Sc3NbN4 (P63/mmc) was studied in r2SCAN meta-GGA, where its unit-cell volume equals 176.6 Å³, its number of atoms in the cell equals 16 and its volume per atom equals 11.04 Å³.
rhombohedral HfSnSe4 (No. 166) was studied in DFT (PBEsol), where its unit-cell volume (hexagonal axes) equals 436.8 Å³, its number of formula units Z equals 3 and its volume per atom equals 24.27 Å³.
Within r2SCAN meta-GGA, K2NiMnTe3 (Cm) is found to have a unit-cell volume (Z = 2) of 445.8 Å³.
monoclinic ZrNiGe2Si2 (No. 5) was studied in DFT (PBEsol), where its unit-cell volume (12 atoms) equals 184.8 Å³.
TaCu3 (Fm-3m) was studied in r2SCAN meta-GGA, where its unit-cell volume (Z = 4) equals 208.2 Å³.
Within r2SCAN meta-GGA, Nb5Pt (Cmmm) is found to have a unit-cell volume of 208.9 Å³ and a number of atoms in the cell of 12.
rocksalt ZrC was studied in DFT (PBEsol), where its unit-cell volume equals 101.9 Å³ and its number of atoms in the cell equals 8.
Within r²SCAN+rVV10, tetragonal BaAu3Si (No. 129) is found to have a unit-cell volume of 223.6 Å³, a number of formula units Z of 2 and a volume per atom of 22.36 Å³.
Ta2Mo2O11 (R-3m) was studied in PBE+D3(BJ), where its unit-cell volume (hexagonal axes) equals 706.6 Å³ and its number of atoms in the cell equals 45.
Cd2SnGeP4 (I-4) was studied in mBEEF, where its unit-cell volume equals 384.7 Å³, its number of atoms in the cell equals 16 and its volume per atom equals 24.04 Å³.
Within DFT (PBEsol), monoclinic Ga4C3 (No. 12) (remark: doubtful: two programs disagree under PBEsol) is found to have a unit-cell volume (14 atoms) of 171.5 Å³.
Within r2SCAN meta-GGA, triclinic Ba3GaTiN4 (No. 2) is found to have a unit-cell volume (Z = 2) of 362.7 Å³.